DFT results

r2SCAN with HSE06 band edges gives crystalline HfN on amorphous ZrO2 with 7 O/nm² between them (remark: a learned potential made the glass; doubtful) a barrier height Φ<sub>Bp</sub> of 3.809 eV. WC gives hexagonal Ti<sub>2</sub>GeN (space group P6<sub>3</sub>/mmc) an E<sub>f</sub> of -1.48 eV atom⁻¹. r2SCAN gives the point defect As<sub>Ge</sub> in tetragonal Sr<sub>2</sub>Au<sub>4</sub>Al<sub>3</sub>Ge (space group P-4m2) (1 in 4) a ΔE<sub>sub</sub> of -0.07 eV. PET-OMat-S (machine-learned potential) predicts that rhombohedral InB<sub>6</sub>As<sub>7</sub> (space group R3) has a stiffness matrix element C44 of 77.20 GPa, a Voigt-Reuss-Hill Poisson ratio ν<sub>VRH</sub> of 0.194, an estimated Vickers hardness (empirical correlation) of 12.58 GPa, a longitudinal sound velocity v<sub>l</sub> (polycrystalline) of 6.425 km/s, a shear sound speed (polycrystalline) of 3.959 km/s and a θ<sub>D</sub> from elastic constants of 519.2 K.